[r2SCAN meta-GGA] AlFe4Y2Si3 in Amm2, #38: volume of the conventional unit cell = 320.0 Å³, number of atoms in the cell = 20
[r2SCAN meta-GGA] Ti6C2N in P4_2/mnm, #136: volume of the conventional unit cell (Z = 2) = 230.9 Å³
[r2SCAN meta-GGA] ZrPbO4 in P-42_1m, #113: volume of the conventional unit cell = 148.8 Å³, number of atoms in the cell = 12
[LAK] SnGaAgSc in Pmmm, #47: volume of the conventional unit cell = 82.36 Å³, number of atoms in the cell = 4, volume per atom = 20.59 Å³
[r2SCAN meta-GGA] Heusler InPt2Sc: volume of the conventional unit cell (Z = 4) = 280.6 Å³, volume per atom = 17.54 Å³
[DFT (PBE)] NbTaSc2N4O2 in Amm2, #38: volume of the conventional unit cell = 330.9 Å³, number of atoms in the cell = 20, volume per atom = 16.55 Å³
[rSCAN] SnCaS2 in R-3m, #166: volume of the conventional unit cell (hexagonal axes) = 289.5 Å³, number of formula units Z = 3, volume per atom = 24.12 Å³
[MACE-MPA-0 (machine-learned potential)] CuLaCaTe3 in P2_1/m, #11: volume of the conventional unit cell (12 atoms) = 383.9 Å³, volume per atom = 31.99 Å³